With HSE06+BSE, we obtain for trigonal YGeTaO6 (P312, No. 149) a n_BSE(589 nm) of 2.132.
Calculations on rhombohedral MgY2HfO6 (R-3, No. 148) (constrained to the MgLa2HfO6 lattice) with HSE06+BSE yield a n_BSE(589 nm) of 2.090.
Calculations on trigonal AcScTeO6 (P312, No. 149) ([0001] axis strained uniaxially by +1%) with HSE06+BSE yield a n_BSE(589 nm) of 2.010.
Calculations on tetragonal LiGaSe2 (I-42d, No. 122) with HSE06+BSE yield a n_BSE(589 nm) of 2.679.
Calculations on monoclinic SrGa4O7 (C2/c, No. 15) ([001] axis strained uniaxially by +1.6%) with HSE06+BSE yield a n_BSE(589 nm) of 1.876.